Simulation summary

formula  symmetry  method  remark  result
BiPdSbO6  P312  r²SCAN + SOC  The undoped crystal's own electrons and holes change the coefficient by 10 μV/K or more up to 10¹⁹ per cm³ at 900 K, and the second set's often at heavier doping and lower temperature too. Those values hang on the gap, and on giving electrons and holes the same relaxation time. r2SCAN usually makes a gap too narrow. HSE06 gives these bands a gap of 1.62 eV  600 K thermoelectric power (TEP) without doping -434 uV/K; 900 K thermoelectric power (TEP) without doping -299 uV/K
Cu2CdSnSeS3  Cm  r²SCAN + SOC  The undoped crystal's own electrons and holes change the coefficient by 10 μV/K or more up to 10¹⁸ per cm³ at 300 K, up to 10¹⁹ at 600 K and up to 10²⁰ at 900 K, and the second set's often at heavier doping and lower temperature too. Those values, of which some even have their sign reversed, hang on the gap, and on giving electrons and holes the same relaxation time. r2SCAN usually makes a gap too narrow. HSE06 gives these bands a gap of 0.97 eV  intrinsic thermopower along the third most conductive direction at room temperature -284 uV/K; intrinsic thermopower along the third most conductive direction at 600 K -104 uV/K; intrinsic thermopower along the third most conductive direction at 900 K -64 uV/K
PrRh3C  Pm-3m  HSE  -  300 K thermoelectric power (TEP) without doping -5 uV/K; 600 K thermoelectric power (TEP) without doping -8 uV/K; 900 K thermoelectric power (TEP) without doping -7 uV/K
HgZnSeS  R3m  HSE06 + SOC  -  900 K thermoelectric power (TEP) without doping -455 uV/K
As2Te2S  R-3m  r²SCAN + SOC  The undoped crystal's own electrons and holes change the coefficient by 10 μV/K or more up to 10¹⁸ per cm³ at 600 K and up to 10¹⁹ at 900 K, and the second set's often at heavier doping and lower temperature too. Those values hang on the gap, and on giving electrons and holes the same relaxation time. r2SCAN usually makes a gap too narrow. HSE06 gives these bands a gap of 0.81 eV  600 K thermoelectric power (TEP) without doping -126 uV/K; 900 K thermoelectric power (TEP) without doping -75 uV/K
TbRhSi3  I4mm  r²SCAN + SOC  The undoped crystal's own electrons and holes change the coefficient by 10 μV/K or more up to 10²¹ per cm³ at 300 K, up to 10²¹ at 600 K and up to 10²¹ at 900 K, and the second set's often at heavier doping and lower temperature too. Those values hang on the overlap, and on giving electrons and holes the same relaxation time. In the DFT code and without spin-orbit coupling, HSE06 gives these bands no gap  300 K thermoelectric power (TEP) without doping 3 uV/K; 600 K thermoelectric power (TEP) without doping 5 uV/K; 900 K thermoelectric power (TEP) without doping 5 uV/K
LiBeSb  P63mc  r²SCAN + SOC  The undoped crystal's own electrons and holes change the coefficient by 10 μV/K or more up to 10¹⁸ per cm³ at 900 K, and the second set's often at heavier doping and lower temperature too. Those values hang on the gap, and on giving electrons and holes the same relaxation time. r2SCAN usually makes a gap too narrow. HSE06 gives these bands a gap of 1.12 eV  thermopower S (undoped, a direction, 600 K) -343 uV/K; thermopower S (undoped, a direction, 900 K) -251 uV/K; thermopower S (undoped, c direction, 600 K) 662 uV/K; thermopower S (undoped, c direction, 900 K) 428 uV/K
ZnSiP  C2/m  HSE06 + SOC  -  intrinsic thermopower along the third most conductive direction at room temperature -6 uV/K; intrinsic thermopower along the third most conductive direction at 600 K -67 uV/K; intrinsic thermopower along the third most conductive direction at 900 K -172 uV/K
InS  R3m  HSE06 + SOC  -  thermopower S (undoped, a direction, 900 K) -789 uV/K
RhIn3  P42/mnm  r²SCAN + SOC  The undoped crystal's own electrons and holes change the coefficient by 10 μV/K or more up to 10²¹ per cm³ at 300 K, up to 10²¹ at 600 K and up to 10²¹ at 900 K, and the second set's often at heavier doping and lower temperature too. Those values, of which some even have their sign reversed, hang on the overlap, and on giving electrons and holes the same relaxation time. HSE06 gives these bands no gap  300 K thermoelectric power (TEP) without doping -2 uV/K; 600 K thermoelectric power (TEP) without doping -6 uV/K; 900 K thermoelectric power (TEP) without doping -16 uV/K
Cu2ZnSiTe2Se2  Fmm2  r²SCAN + SOC  The undoped crystal's own electrons and holes change the coefficient by 10 μV/K or more up to 10¹⁹ per cm³ at 600 K and up to 10¹⁹ at 900 K, and the second set's often at heavier doping and lower temperature too. Those values, of which some even have their sign reversed, hang on the gap, and on giving electrons and holes the same relaxation time. r2SCAN usually makes a gap too narrow. HSE06 gives these bands a gap of 0.85 eV  thermopower S (undoped, a direction, 300 K) 87 uV/K; thermopower S (undoped, a direction, 600 K) 28 uV/K; thermopower S (undoped, a direction, 900 K) 6 uV/K; undoped b-axis Seebeck coefficient at room temperature -502 uV/K; undoped b-axis Seebeck coefficient at 600 K -318 uV/K; undoped b-axis Seebeck coefficient at 900 K -235 uV/K
HoBi2O4Br  P4/mmm  r²SCAN + SOC  -  thermopower S (undoped, a direction, 900 K) -640 uV/K; thermopower S (undoped, c direction, 900 K) -181 uV/K
Ag2HgSiO4  Fmm2  r²SCAN + SOC  The undoped crystal's own electrons and holes change the coefficient by 10 μV/K or more up to 10²⁰ per cm³ at 300 K, up to 10²¹ at 600 K and up to 10²¹ at 900 K, and the second set's often at heavier doping and lower temperature too. Those values, of which some even have their sign reversed, hang on the gap, and on giving electrons and holes the same relaxation time. r2SCAN usually makes a gap too narrow. HSE06 gives these bands a gap of 1.09 eV  thermopower S (undoped, a direction, 300 K) -64 uV/K; thermopower S (undoped, a direction, 600 K) -64 uV/K; thermopower S (undoped, a direction, 900 K) -74 uV/K; undoped b-axis Seebeck coefficient at room temperature -96 uV/K; undoped b-axis Seebeck coefficient at 600 K -85 uV/K; undoped b-axis Seebeck coefficient at 900 K -87 uV/K
LaInPO  R-3m  r²SCAN + SOC  -  900 K thermoelectric power (TEP) without doping -116 uV/K
In5SnSb3Te  P1  r²SCAN + SOC  The undoped crystal's own electrons and holes change the coefficient by 10 μV/K or more up to 10¹⁹ per cm³ at 300 K, up to 10¹⁹ at 600 K and up to 10²⁰ at 900 K, and the second set's often at heavier doping and lower temperature too. Those values, of which some even have their sign reversed, hang on the gap, and on giving electrons and holes the same relaxation time. r2SCAN usually makes a gap too narrow. HSE06 gives these bands a gap of 0.12 eV  intrinsic Seebeck coefficient along the direction of highest electrical conductivity at room temperature -70 uV/K; intrinsic Seebeck coefficient along the direction of highest electrical conductivity at 600 K -58 uV/K; intrinsic Seebeck coefficient along the direction of highest electrical conductivity at 900 K -67 uV/K; Seebeck coefficient α without doping (second most conductive axis, T = 300 K) -75 uV/K; Seebeck coefficient α without doping (second most conductive axis, T = 600 K) -63 uV/K; Seebeck coefficient α without doping (second most conductive axis, T = 900 K) -73 uV/K
BaCuN  C2/c  r²SCAN + SOC  The undoped crystal's own electrons and holes change the coefficient by 10 μV/K or more up to 10²⁰ per cm³ at 300 K, up to 10²⁰ at 600 K and up to 10²¹ at 900 K, and the second set's often at heavier doping and lower temperature too. Those values, of which some even have their sign reversed, hang on the gap, and on giving electrons and holes the same relaxation time. r2SCAN can close a real gap. HSE06 gives these bands a gap of 0.55 eV  intrinsic thermopower along the third most conductive direction at room temperature -42 uV/K; intrinsic thermopower along the third most conductive direction at 600 K -64 uV/K; intrinsic thermopower along the third most conductive direction at 900 K -85 uV/K
Ga2Te5  I4/m  HSE06 + SOC  -  thermopower S (undoped, a direction, 900 K) 26 uV/K; thermopower S (undoped, c direction, 900 K) -742 uV/K
BiInAl2S6  C2/c  r²SCAN + SOC  -  intrinsic Seebeck coefficient along the direction of highest electrical conductivity at 900 K -212 uV/K; Seebeck coefficient α without doping (second most conductive axis, T = 900 K) -257 uV/K; intrinsic thermopower along the third most conductive direction at 900 K -78 uV/K
WMo2Te4Se2  P3m1  r²SCAN + SOC  The undoped crystal's own electrons and holes change the coefficient by 10 μV/K or more up to 10¹⁹ per cm³ at 600 K and up to 10²⁰ at 900 K, and the second set's often at heavier doping and lower temperature too. Those values, of which some even have their sign reversed, hang on the gap, and on giving electrons and holes the same relaxation time. r2SCAN usually makes a gap too narrow. HSE06 gives these bands a gap of 0.71 eV  300 K thermoelectric power (TEP) without doping -390 uV/K; 600 K thermoelectric power (TEP) without doping -256 uV/K; 900 K thermoelectric power (TEP) without doping -206 uV/K
BaAg2S2  P-3m1  r²SCAN + SOC  -  thermopower S (undoped, a direction, 900 K) -485 uV/K; thermopower S (undoped, c direction, 900 K) -500 uV/K
LaBiOSe2  P4/nmm  HSE06 + SOC  -  300 K thermoelectric power (TEP) without doping -225 uV/K; 600 K thermoelectric power (TEP) without doping -121 uV/K; 900 K thermoelectric power (TEP) without doping -87 uV/K
NbSiSb  P4/nmm  HSE06 + SOC  -  thermopower S (undoped, a direction, 300 K) -10 uV/K; thermopower S (undoped, a direction, 600 K) -13 uV/K; thermopower S (undoped, a direction, 900 K) -13 uV/K; thermopower S (undoped, c direction, 300 K) -6 uV/K; thermopower S (undoped, c direction, 900 K) -12 uV/K
CuGaTeSe  Cc  r²SCAN + SOC  The undoped crystal's own electrons and holes change the coefficient by 10 μV/K or more up to 10¹⁹ per cm³ at 900 K, and the second set's often at heavier doping and lower temperature too. Those values hang on the gap, and on giving electrons and holes the same relaxation time. r2SCAN usually makes a gap too narrow. HSE06 gives these bands a gap of 1.26 eV  intrinsic thermopower along the third most conductive direction at room temperature -777 uV/K; intrinsic thermopower along the third most conductive direction at 600 K -334 uV/K; intrinsic thermopower along the third most conductive direction at 900 K -215 uV/K
LaAlGe  I41md  HSE06 + SOC  -  thermopower S (undoped, a direction, 300 K) -15 uV/K; thermopower S (undoped, a direction, 600 K) -2 uV/K; thermopower S (undoped, a direction, 900 K) 3 uV/K; thermopower S (undoped, c direction, 300 K) 10 uV/K; thermopower S (undoped, c direction, 600 K) 22 uV/K; thermopower S (undoped, c direction, 900 K) 17 uV/K